crystal & space group & system & functional & remark & result \\
\hline
Sr2BN2I & #11 & - & r2SCAN shifted to the HSE06 gap & - & n∞ 1.90; ε∞ 3.62; 589 nm refractive index 1.95; birefringence Δn at long wavelengths 0.077; birefringence at 589 nm 0.086; Abbe value 26 \\
SiS2 & P21/c & - & PET-MAD-S 1.6+D3(BJ) (machine-learned potential) & - & modulus of rigidity (Hill average) 11.31 GPa; Young's modulus (Voigt–Reuss–Hill average) 28.27 GPa; VRH Poisson's ratio 0.250 \\
V2Lu2O7 & #12 & - & r2SCAN meta-GGA & - & compression modulus 145 GPa \\
CuTi10Sb5 & #97 & 121Sb Mössbauer spectrum & r2SCAN meta-GGA & - & mean IS (vs. InSb) 2.36 mm/s \\
Ni2Ga2Al & P-3m1 & +1% biaxial strain in the (0001) plane & HSE12 & doubtful & strain energy 2.650 meV/atom \\
C13H13NO2 & #4 & - & r2SCAN+rVV10 & - & cell volume per atom 9.1 A^3/atom \\
zircon-type ytterbium orthophosphate & - & - & HSE06 hybrid DFT & - & calculated band gap 4.60 eV \\
C9H8MnO6 & #4 & - & r2SCAN+rVV10 & - & compression modulus 20 GPa \\